DFT results

- ordered Sn0.5Ge0.25Si0.25 [Pmm2, #25]: mBEEF unit cell volume 111.0 Å³, number of atoms in the cell 4, volume per atom 27.75 Å³
- InAu2Zr2 [P4/mbm, #127]: BLYP unit cell volume 218.9 Å³, number of atoms in the cell 10
- Pb2SSe [P4mm, #99]: LDA unit cell volume 103.5 Å³, number of formula units Z 1
- LiTiVO4 [Imma]: r2SCAN+U unit cell volume 294.0 Å³, number of atoms in the cell 28
- YSc2AlN4 [P2/m]: vdW-DF-cx unit cell volume 92.25 Å³, number of atoms in the cell 8
- RuRe [P3m1, #156]: PET-OMat-S (machine-learned potential) unit cell volume (Z = 5) 144.1 Å³, volume per atom 14.41 Å³
- VHfC [Pnma, #62]: GGA-PBEsol unit cell volume (12 atoms) 162.2 Å³
- Mg2Ti5 [C2/m, #12]: GGA-PBEsol unit cell volume (14 atoms) 245.4 Å³